r2SCAN + spin-orbit coupling run on tetragonal As2 O1 Sr4 [I4/mmm] finished: thermoelectric power of the undoped crystal at 900 K with density-of-states scattering = -810 μV K⁻¹
HSE06 + spin-orbit coupling run on orthorhombic Au1 Ba1 La1 Se1 Te2 [Cmcm] finished: thermoelectric power of the undoped crystal at 600 K with density-of-states scattering = 176 μV K⁻¹, thermoelectric power of the undoped crystal at 900 K with density-of-states scattering = 64 μV K⁻¹
r2SCAN + spin-orbit coupling run on trigonal YbMg₂Sb₂ (ytterbium magnesium antimonide) [P3̄m1] (remark: The undoped crystal's own electrons and holes change the coefficient by 10 μV/K or more up to 10²¹ per cm³ at 300 K, up to 10²¹ at 600 K and up to 10²¹ at 900 K, and the second set's often at heavier doping and lower temperature too. Those values, of which some even have their sign reversed, hang on the overlap, and on giving electrons and holes the same relaxation time. r2SCAN can close a real gap. HSE06 gives these bands a gap of 0.65 eV; The holes are so heavy that they may hop rather than move in bands, which the calculation assumes) finished: thermoelectric power of the undoped crystal at 300 K with density-of-states scattering = -67 μV K⁻¹, thermoelectric power of the undoped crystal at 600 K with density-of-states scattering = -52 μV K⁻¹, thermoelectric power of the undoped crystal at 900 K with density-of-states scattering = -54 μV K⁻¹
HSE06 + spin-orbit coupling run on monoclinic ordered BeSnAs₁.₅P₀.₅ [C2] finished: thermoelectric power of the undoped crystal at 600 K with density-of-states scattering = 402 μV K⁻¹, thermoelectric power of the undoped crystal at 900 K with density-of-states scattering = 225 μV K⁻¹
HSE06 + spin-orbit coupling run on monoclinic TaSe₃ (tantalum selenide) [P2₁/m] finished: thermoelectric power of the undoped crystal at 300 K with density-of-states scattering = -55 μV K⁻¹, thermoelectric power of the undoped crystal at 600 K with density-of-states scattering = -66 μV K⁻¹, thermoelectric power of the undoped crystal at 900 K with density-of-states scattering = -79 μV K⁻¹
r2SCAN + spin-orbit coupling run on gamma-In2Se3 [P61] finished: thermoelectric power of the undoped crystal at 900 K with density-of-states scattering = -802 μV K⁻¹
HSE06 + spin-orbit coupling run on orthorhombic CaSn₄Te₅ (calcium tin telluride) [Immm] finished: thermoelectric power of the undoped crystal at 300 K with density-of-states scattering = 379 μV K⁻¹, thermoelectric power of the undoped crystal at 600 K with density-of-states scattering = 261 μV K⁻¹, thermoelectric power of the undoped crystal at 900 K with density-of-states scattering = 182 μV K⁻¹
r2SCAN + spin-orbit coupling run on monoclinic BiIn₃S₆ (bismuth indium sulfide) [P2₁/m] finished: thermoelectric power of the undoped crystal at 900 K with density-of-states scattering = -594 μV K⁻¹
HSE06 + spin-orbit coupling run on rhombohedral Bi2 Ge3 Se6 [R3m] finished: thermoelectric power of the undoped crystal at 300 K with density-of-states scattering = 10 μV K⁻¹, thermoelectric power of the undoped crystal at 600 K with density-of-states scattering = 24 μV K⁻¹, thermoelectric power of the undoped crystal at 900 K with density-of-states scattering = 31 μV K⁻¹
r2SCAN + spin-orbit coupling run on B1 BaTe finished: thermoelectric power of the undoped crystal at 900 K with density-of-states scattering = -397 μV K⁻¹
r2SCAN + spin-orbit coupling run on monoclinic As1 S2 Sb2 [C2/m] (remark: The undoped crystal's own electrons and holes change the coefficient by 10 μV/K or more up to 10¹⁸ per cm³ at 600 K and up to 10¹⁹ at 900 K, and the second set's often at heavier doping and lower temperature too. Those values, of which some even have their sign reversed, hang on the gap, and on giving electrons and holes the same relaxation time. r2SCAN usually makes a gap too narrow. HSE06 gives these bands a gap of 0.59 eV) finished: thermoelectric power of the undoped crystal at 300 K with density-of-states scattering = -155 μV K⁻¹, thermoelectric power of the undoped crystal at 600 K with density-of-states scattering = -75 μV K⁻¹, thermoelectric power of the undoped crystal at 900 K with density-of-states scattering = -51 μV K⁻¹
r2SCAN + spin-orbit coupling run on orthorhombic SnTe (tin telluride) [Pnma] (remark: The undoped crystal's own electrons and holes change the coefficient by 10 μV/K or more up to 10¹⁸ per cm³ at 300 K, up to 10¹⁹ at 600 K and up to 10²⁰ at 900 K, and the second set's often at heavier doping and lower temperature too. Those values, of which some even have their sign reversed, hang on the gap, and on giving electrons and holes the same relaxation time. r2SCAN usually makes a gap too narrow. HSE06 gives these bands a gap of 0.37 eV) finished: thermoelectric power of the undoped crystal at 900 K with density-of-states scattering = -68 μV K⁻¹
r2SCAN + spin-orbit coupling run on Ag2HgGeTeSe3 [Cm] (remark: The undoped crystal's own electrons and holes change the coefficient by 10 μV/K or more up to 10¹⁹ per cm³ at 300 K, up to 10²⁰ at 600 K and up to 10²⁰ at 900 K, and the second set's often at heavier doping and lower temperature too. Those values, of which some even have their sign reversed, hang on the gap, and on giving electrons and holes the same relaxation time. r2SCAN usually makes a gap too narrow. HSE06 gives these bands a gap of 0.35 eV) finished: thermoelectric power of the undoped crystal at 300 K with density-of-states scattering = -100 μV K⁻¹, thermoelectric power of the undoped crystal at 600 K with density-of-states scattering = -59 μV K⁻¹, thermoelectric power of the undoped crystal at 900 K with density-of-states scattering = -43 μV K⁻¹
HSE06 + spin-orbit coupling run on BaZnBi2 [I4/mmm] finished: thermoelectric power of the undoped crystal at 300 K with density-of-states scattering = 41 μV K⁻¹, thermoelectric power of the undoped crystal at 600 K with density-of-states scattering = 25 μV K⁻¹, thermoelectric power of the undoped crystal at 900 K with density-of-states scattering = -6 μV K⁻¹
r2SCAN + spin-orbit coupling run on tetragonal Ag1 La1 O1 Te1 [P4/nmm] finished: thermoelectric power of the undoped crystal at 900 K with density-of-states scattering = 916 μV K⁻¹
r2SCAN + spin-orbit coupling run on BaNiC2 [Amm2] (remark: The undoped crystal's own electrons and holes change the coefficient by 10 μV/K or more up to 10¹⁸ per cm³ at 300 K, up to 10²⁰ at 600 K and up to 10²⁰ at 900 K, and the second set's often at heavier doping and lower temperature too. Those values, of which some even have their sign reversed, hang on the gap, and on giving electrons and holes the same relaxation time. r2SCAN usually makes a gap too narrow. HSE06 gives these bands a gap of 0.77 eV) finished: thermoelectric power of the undoped crystal at 300 K with density-of-states scattering = 290 μV K⁻¹, thermoelectric power of the undoped crystal at 600 K with density-of-states scattering = 83 μV K⁻¹, thermoelectric power of the undoped crystal at 900 K with density-of-states scattering = 1 μV K⁻¹
HSE06 + spin-orbit coupling run on orthorhombic Ga2 S2 Se1 [Imm2] finished: thermoelectric power of the undoped crystal at 900 K with density-of-states scattering = -903 μV K⁻¹
HSE06 + spin-orbit coupling run on trigonal ordered CdTe₀.₂Se₀.₈ [P3m1] finished: thermoelectric power of the undoped crystal at 300 K with density-of-states scattering = -893 μV K⁻¹, thermoelectric power of the undoped crystal at 600 K with density-of-states scattering = -474 μV K⁻¹, thermoelectric power of the undoped crystal at 900 K with density-of-states scattering = -335 μV K⁻¹
HSE06 + spin-orbit coupling run on Ge2S3 [Pnma] finished: thermoelectric power of the undoped crystal at 600 K with density-of-states scattering = 246 μV K⁻¹, thermoelectric power of the undoped crystal at 900 K with density-of-states scattering = 109 μV K⁻¹
HSE06 + spin-orbit coupling run on monoclinic As1 Bi3 S6 [P2₁/m] finished: thermoelectric power of the undoped crystal at 600 K with density-of-states scattering = -786 μV K⁻¹, thermoelectric power of the undoped crystal at 900 K with density-of-states scattering = -535 μV K⁻¹
HSE06 + spin-orbit coupling run on rhombohedral Sb4 Se3 [R3̄m] finished: thermoelectric power of the undoped crystal at 300 K with density-of-states scattering = 97 μV K⁻¹, thermoelectric power of the undoped crystal at 600 K with density-of-states scattering = 59 μV K⁻¹, thermoelectric power of the undoped crystal at 900 K with density-of-states scattering = 35 μV K⁻¹
r2SCAN + spin-orbit coupling run on B3 AlSb finished: thermoelectric power of the undoped crystal at 600 K with density-of-states scattering = 472 μV K⁻¹, thermoelectric power of the undoped crystal at 900 K with density-of-states scattering = 285 μV K⁻¹
HSE06 + spin-orbit coupling run on half-Heusler ScPtSb finished: thermoelectric power of the undoped crystal at 600 K with density-of-states scattering = 648 μV K⁻¹, thermoelectric power of the undoped crystal at 900 K with density-of-states scattering = 436 μV K⁻¹
r2SCAN + spin-orbit coupling run on orthorhombic Ba₂ZnSb₂ (barium zinc antimonide) [Ibam] (remark: The undoped crystal's own electrons and holes change the coefficient by 10 μV/K or more up to 10¹⁹ per cm³ at 600 K and up to 10¹⁹ at 900 K, and the second set's often at heavier doping and lower temperature too. Those values hang on the gap, and on giving electrons and holes the same relaxation time. r2SCAN usually makes a gap too narrow. HSE06 gives these bands a gap of 0.58 eV) finished: thermoelectric power of the undoped crystal at 300 K with density-of-states scattering = 390 μV K⁻¹, thermoelectric power of the undoped crystal at 600 K with density-of-states scattering = 181 μV K⁻¹, thermoelectric power of the undoped crystal at 900 K with density-of-states scattering = 97 μV K⁻¹